DFT results

Sc₄Hf₂Si₆O₁₉N₂ (C2/m, monoclinic) was studied in DFT-r2SCAN, where its unit cell volume equals 769.6 Å³, its number of formula units Z equals 2 and its volume per atom equals 11.66 Å³.
Within DFT-HSE06, ZrSn (F-43m, cubic) is found to have a cell volume V (8 atoms) of 284.7 Å³.
TiCr2AlC2 (P63/mmc) was studied in HSEsol (remark: doubtful), where its unit cell volume (12 atoms) equals 134.6 Å³.
Within DFT-PBEsol, Nb₄Se₃S₃ (Pm, monoclinic) is found to have a unit cell volume of 184.5 Å³, a number of formula units Z of 1 and a volume per atom of 18.45 Å³.
Within r²SCAN+rVV10, bismuth tribromide (R-3, rhombohedral) is found to have a volume of the unit cell (hexagonal axes, Z = 6) of 845.3 Å³.
Within revPBE, Ga3AlP2As2 (Amm2) is found to have a conventional cell volume of 366.3 Å³, a number of formula units Z of 2 and a volume per atom of 22.90 Å³.
Within DFT-r2SCAN, Ti₃VO₈ (P2/m, monoclinic) is found to have a cell volume V of 123.5 Å³ and a number of atoms in the cell of 12.
Al₄O₃(AsO₄)₂ (P-1, triclinic) was studied in DFT-PBE, where its unit cell volume equals 174.6 Å³ and its number of formula units Z equals 1.
Within DFT-PBEsol, TiW6Re3 (P4/mmm) is found to have a unit-cell volume (10 atoms) of 152.9 Å³.
Cu₄PbGeS₄Se₂ (Cm, monoclinic) was studied in r²SCAN+rVV10, where its unit cell volume (24 atoms) equals 489.0 Å³.
Within DFT-HSE06, Rb₂HOCl (P2₁/m, monoclinic) is found to have a unit-cell volume (Z = 2) of 249.9 Å³.
Within vdW-DF3-opt2, ErBrCl₂ (C2, monoclinic) is found to have a cell volume V (Z = 4) of 467.0 Å³.
CrCoP (Pnma, orthorhombic) was studied in DFT-r2SCAN, where its unit cell volume equals 137.8 Å³, its number of atoms in the cell equals 12 and its volume per atom equals 11.48 Å³.
Within r²SCAN+rVV10, Na₂CaMgSb₂ (Pmc2₁, orthorhombic) is found to have a unit cell volume of 330.6 Å³ and a number of formula units Z of 2.
Rb₂LiIrI₂Br₄ (C2/m, monoclinic) was studied in vdW-DF2, where its unit cell volume (20 atoms) equals 707.9 Å³.
Within r²SCAN+U, Sr₈Y₃Cu₈CrNb₄O₃₂ (P1, triclinic) is found to have a volume of the conventional unit cell (Z = 1) of 689.4 Å³.